Simulation summary

Compound	Symmetry	Method	Remark	Result
Fe7Pd9	I4/mmm	DFT (r2SCAN)	not the ground state	cell volume (Z = 2) 450.5 Å³
CrCdSeTe	R3m	DFT (PBEsol)	-	volume of the conventional unit cell (hexagonal axes, Z = 3) 335.8 Å³
InHf₂B₂	Cmmm	hybrid DFT (HSE06)	-	unit cell volume 148.7 Å³; number of atoms in the cell 10; volume per atom 14.87 Å³
TaBiO₄	Cm	PET-OMAD-S (machine-learned potential)	-	volume of the conventional unit cell (Z = 2) 181.6 Å³
BeGeN2	I-42d	DFT (r2SCAN)	-	volume of the unit cell 147.0 Å³; number of formula units Z 4
Cd₂SrSb₂	P-3m1	DFT (PBE)	-	unit cell volume (5 atoms) 157.5 Å³
Pd₃NiCo₂	P3m1	DFT (PBEsol)	-	volume of the conventional unit cell 76.37 Å³; number of formula units Z 1
RhSc₅Mg₄	P4/mmm	PET-OMAD-S (machine-learned potential)	-	unit cell volume 212.5 Å³; number of atoms in the cell 10; volume per atom 21.25 Å³
BiSn₂Zr₂Y₃	Cmcm	DFT (r2SCAN)	-	conventional cell volume (Z = 4) 835.5 Å³
ScPt2B	P6222	DFT (r2SCAN)	-	conventional cell volume 180.7 Å³; number of formula units Z 3
RbKH2I4	I422	hybrid DFT (HSE06)	-	volume of the conventional unit cell 606.5 Å³; number of formula units Z 2
Ir₂TaZr	P4/mmm	PET-OMAD-S (machine-learned potential)	-	volume of the unit cell (Z = 1) 65.56 Å³
SnGe₃Si	Imm2	hybrid DFT (HSE06)	-	cell volume V 489.7 Å³; number of formula units Z 4
spinel Mn₂ZnO₄	-	DFT (r2SCAN)	-	unit cell volume 301.0 Å³; number of atoms in the cell 28
HoRbP₂O₇	P2₁/c	r2SCAN+rVV10	-	unit cell volume (Z = 4) 687.3 Å³
Hf₄N₂AsTe	P-6m2	optB88-vdW	-	unit cell volume (8 atoms) 130.2 Å³
In₃Sc₆CdMg₂	C2/m	r2SCAN+D3(BJ)-ATM	-	unit-cell volume (24 atoms) 527.6 Å³; volume per atom 21.98 Å³
CuAu-type BiNa	-	SevenNet-l3i5 (machine-learned potential)	-	conventional cell volume 58.13 Å³; number of formula units Z 1; volume per atom 29.07 Å³
BiZr₂Te	P-6m2	DFT (r2SCAN)	-	cell volume (4 atoms) 101.3 Å³; volume per atom 25.33 Å³
AlMg₂LiF₈	Cmm2	DFT (r2SCAN)	-	volume of the unit cell (Z = 2) 246.7 Å³; volume per atom 10.28 Å³
YSiO	Cmcm	DFT (PBEsol)	-	volume of the conventional unit cell (Z = 4) 203.9 Å³; volume per atom 16.99 Å³
Sn₂HgPbSe₄	Pmmm	DFT-LDA	-	unit cell volume 202.4 Å³; number of formula units Z 1
Ni₇GdO₁₂	Im-3	r2SCAN+U	-	cell volume V 374.0 Å³; number of formula units Z 2
chalcopyrite MgSiP₂	-	DFT (r2SCAN)	-	volume of the unit cell (Z = 4) 333.8 Å³
ZnCdTe2	P-4m2	MACE-MPA-0 (machine-learned potential)	-	volume of the unit cell (8 atoms) 265.1 Å³
Ti₂ZrHfS₈	P2	GFN1-xTB (tight binding)	-	unit cell volume 237.6 Å³; number of formula units Z 1
NbTiPb₂O₆	P4/mmm	hybrid DFT (HSE06)	-	volume of the conventional unit cell 126.7 Å³; number of formula units Z 1
Mo₈CuPr₄Li₃O₃₂	C2	r2SCANh	-	cell volume 1231 Å³; number of atoms in the cell 96
VLiN₂	I-42d	PET-MAD-S 1.6 (machine-learned potential)	-	unit cell volume 180.6 Å³; number of atoms in the cell 16
BiSbSeTe₂	R3m	PBE+D3(BJ)	-	unit-cell volume (hexagonal axes) 460.2 Å³; number of atoms in the cell 15
Cu3Ge5P6	I-43m	r2SCAN+rVV10	-	cell volume (56 atoms) 985.6 Å³
stannite SnMnCu₂S₄	I-42m	PET-OMat-S (machine-learned potential)	-	unit cell volume 329.3 Å³; number of formula units Z 2